Within r2SCAN + SOC, positive charge carriers (holes) in Zn3BeTe4 (space group I-42m) is found to have a max. power factor/τ (T = 300 K) of 5.7 ×10¹⁰ W/(m K² s), a max. power factor/τ (T = 600 K) of 17 ×10¹⁰ W/(m K² s) and a max. power factor/τ (T = 900 K) of 32 ×10¹⁰ W/(m K² s).
Conduction electrons in Mg2Sn2AsP3 (space group C2) was studied in r2SCAN + SOC, where its max. power factor/τ (T = 300 K) equals 22 ×10¹⁰ W/(m K² s), its max. power factor/τ (T = 600 K) equals 64 ×10¹⁰ W/(m K² s) and its max. power factor/τ (T = 900 K) equals 98 ×10¹⁰ W/(m K² s).